compound; space group; case; functional; remark; result; expt.
Ni7Rh; Fm-3m, cubic; -; r2SCAN; -; frequency of the lowest Γ-point optical mode (negative values denote imaginary frequencies) 125.8 cm-1; -
Cs6OS2; P2_1/c, monoclinic; -; HSE06; -; computed band gap Eg 2.9 eV; -
Laves phase CsBi2; Fd-3m; -; r2SCAN+rVV10; -; "shear modulus μ 13 GPa; Young's modulus of elasticity 33 GPa"; -
MgCrB4; I-4m2; -; r2SCAN; -; "avg. Bader charge (Mg) 1.68 e; avg. Bader charge (Cr) 1.08 e; avg. Bader charge (B) -0.69 e"; -
rhombohedral titanium(III) oxide (01-12)/cubic hafnium oxide (110); -; -; r2SCAN+rVV10; this method failed a lab check: work of separation; ideal work of separation 1.99 J m⁻²; -
Ir6Rh5Fe; Immm, orthorhombic; -; r2SCAN; -; "Fe 3d contribution to N(EF) in states per eV per Fe atom 0.58; Rh 4d contribution to N(EF) in states per eV per Rh atom 1.09; Ir 5d contribution to N(EF) in states per eV per Ir atom 0.95"; -
cubic gallium phosphide (100)/tetragonal Ga2AsP(001) [zincblende (100)], lattice match 4; -; -; r2SCAN+rVV10; -; "minimum film–substrate interatomic distance 2.36 Å; potential step due to the interface dipole 0.16 eV"; -
chalcopyrite SnMgAs2; -; using the CdSnAs2 cell parameters; r2SCAN; -; "mean NN distance 2.639 Å; average distance from the Mg site to its 4 nearest neighbors 2.646 Å"; -
Ga7ScN8; Cm, monoclinic; Sc 2p3/2 level; HSE06; -; binding energy EB (E_VBM = 0) 397.03 eV; -
Al5P3As2; C2; on the lattice of Ga5P3As2; r2SCAN; -; "frequency of the lowest Γ-point optical mode (negative values denote imaginary frequencies) 135.3 cm-1; average high-frequency dielectric constant 7.664; mean long-wavelength refractive index 2.768"; -
Ga6As5Sb; P3m1, trigonal; using the Al6As5Sb cell parameters; r2SCAN; -; "Hill-averaged shear modulus GH 42.82 GPa; Hill-averaged Young's modulus 105.2 GPa; elastic stiffness coefficient c11 127.9 GPa; elastic stiffness coefficient c12 38.51 GPa; elastic stiffness coefficient c13 27.64 GPa; elastic stiffness coefficient c33 137.5 GPa"; -
CdNi; Cmcm, orthorhombic; -; r2SCAN; -; "shear modulus μ 35 GPa; Young's modulus of elasticity 96 GPa"; -
MoO2Cl2·H2O; Pmn2_1, orthorhombic; conduction-band electrons; HSE06 + spin-orbit coupling; -; "thermopower at 600 K for a doping level of 1e+18 cm⁻³ -784 μV K⁻¹; thermopower at 600 K for a doping level of 1e+19 cm⁻³ -586 μV K⁻¹; thermopower at 600 K for a doping level of 1e+20 cm⁻³ -387 μV K⁻¹; thermopower at 600 K for a doping level of 1e+21 cm⁻³ -183 μV K⁻¹"; -
PdAu3Zn4; P4/mmm; -; PBEsol; -; electronic DOS in a window of about ±0.2 eV centered on the Fermi energy 0.275 states/eV per atom; -
chalcopyrite CuGaSe2; I-42d; -; r2SCAN; -; computed EP at the smallest direct gap 2.17 eV; -
CaSrGe3; Cmcm, orthorhombic; -; r2SCAN; -; "CIELAB lightness L* 71; a* 1; b* 3; chroma C* 4"; -
wurtzite MgS; P6_3mc, hexagonal; -; r2SCAN; -; "density 2.073 g/cc; mean NN distance 2.446 Å; unit-cell edge length a 4.022 Å; cell length c 6.446 Å; average distance between S and its 4 nearest neighbours 2.448 Å"; MgS (cubic, Fm-3m): density = 2.68 g/cm³ (theoretical density)
RhRuLa4; C2/c, monoclinic; -; r2SCAN; -; "avg. Bader charge (La) 0.92 e; avg. Bader charge (Ru) -1.86 e; avg. Bader charge (Rh) -1.84 e"; -
InBP2; P3m1; -; HSE06; doubtful: it includes the strain energy of another functional's geometry; formation energy per atom 0.1 eV per atom; -
In2Ir4CaGe4; I-42m, tetragonal; -; r2SCAN; -; incompressibility 149 GPa; -
triclinic WCuO4; -; Cu–W exchange defect, charge: 0; r2SCAN; -; formation energy of a close antisite pair 3.23 eV; -
Nb2O5; P2_12_12_1, orthorhombic; -; r2SCAN; -; "centroid of the Nb-projected phonon DOS 251 cm-1; centroid of the O-projected phonon DOS 436 cm-1"; -
BiSb3S6; P2_1/m, monoclinic; -; HSE06+D3; -; "computed minimum direct band gap 1.40 eV; computed band-gap energy (incl. SOC) 1.17 eV; density 5.43 g/cc; E_compound − E_competing phases 21 meV per atom"; -
Mn2GeSe4; I-42m, tetragonal; -1.6% [001] uniaxial strain; r2SCAN; doubtful: it relaxed to a cell whose proportions differ from the given one's by over 8%; average electron effective mass 0.90 m₀; -